Simulation summary

## InVO4-V
r²SCAN results
In 5s electron count per atom (filled states): 0.5
occupied In 5s band centre relative to the VBM: -5.26 eV
In 5p electron count per atom (filled states): 0.6
occupied In 5p band centre relative to the VBM: -3.76 eV
V 3d electron count per atom (filled states): 2.8
occupied V 3d band centre relative to the VBM: -3.51 eV

## monoclinic Y2Co2SnSiC [Cm]
r²SCAN results
Y 4d electron count per atom (filled states): 2.1
Y 4d-band center vs. EF (occupied states): -2.83 eV
Co 3d electron count per atom (filled states): 7.9
Co 3d-band center vs. EF (occupied states): -2.41 eV
Sn 5s electron count per atom (filled states): 1.3
Sn 5s-band center vs. EF (occupied states): -8.17 eV

## Rb2PuO2Br4 [C2/m]
r²SCAN+U results
O 2p electron count per atom (filled states): 4.1
occupied O 2p band centre relative to the VBM: -3.69 eV
Br 4p electron count per atom (filled states): 5.5
occupied Br 4p band centre relative to the VBM: -0.93 eV

## YScCS [P63mc]
r²SCAN results
Y 4d electron count per atom (filled states): 1.9
Sc 3d electron count per atom (filled states): 1.6
C 2p electron count per atom (filled states): 3.5
occupied C 2p band centre relative to the VBM: -1.26 eV
S 3p electron count per atom (filled states): 4.8
occupied S 3p band centre relative to the VBM: -3.54 eV

## tetragonal La6Co13Pb [I4/mcm]
r²SCAN results
La 5d electron count per atom (filled states): 2.4
La 5d-band center vs. EF (occupied states): -1.68 eV
La 4f electron count per atom (filled states): 0.2
La 4f-band center vs. EF (occupied states): -1.26 eV
Co 3d electron count per atom (filled states): 7.7
Co 3d-band center vs. EF (occupied states): -2.66 eV

## orthorhombic CuSe2
r²SCAN results
Cu 3d electron count per atom (filled states): 9.6
Cu 3d-band center vs. EF (occupied states): -2.78 eV
Se 4p electron count per atom (filled states): 4.4
Se 4p-band center vs. EF (occupied states): -3.88 eV

## Ag3Au12Zn [P4/mmm]
r²SCAN results
Ag 4d electron count per atom (filled states): 9.9
Ag 4d-band center vs. EF (occupied states): -4.56 eV
Au 5d electron count per atom (filled states): 9.8
Au 5d-band center vs. EF (occupied states): -4.46 eV
Zn 3d electron count per atom (filled states): 10
Zn 3d-band center vs. EF (occupied states): -7.87 eV

## monoclinic Tl2PuTe3 [C2/m]
r²SCAN+rVV10 results
Te 5s electron count per atom (filled states): 1.6
Te 5s-band center vs. EF (occupied states): -10.42 eV
Te 5p electron count per atom (filled states): 4.2
Te 5p-band center vs. EF (occupied states): -1.84 eV

## orthorhombic Y7Pt2Bi2 [Imm2]
r²SCAN results
Bi 6p electron count per atom (filled states): 3.9
Bi 6p-band center vs. EF (occupied states): -2.58 eV

## tetragonal Sr2Au4Zn3In [P-4m2]
r²SCAN results
Au 5d electron count per atom (filled states): 9.8
Au 5d-band center vs. EF (occupied states): -4.80 eV
Zn 3d electron count per atom (filled states): 10
Zn 3d-band center vs. EF (occupied states): -7.48 eV
In 5s electron count per atom (filled states): 1.6
In 5s-band center vs. EF (occupied states): -5.56 eV

## hexagonal Ba2RhGa3 [P63/mmc]
r²SCAN results
Ga 4p electron count per atom (filled states): 2.4
Ga 4p-band center vs. EF (occupied states): -2.29 eV

## triclinic Lu5GaS9 [P-1]
r²SCAN results
Lu 5d electron count per atom (filled states): 1.8
Lu 4f electron count per atom (filled states): 14
occupied Lu 4f band centre relative to the VBM: -3.85 eV
Ga 4s electron count per atom (filled states): 0.9
occupied Ga 4s band centre relative to the VBM: -7.23 eV
Ga 4p electron count per atom (filled states): 1.6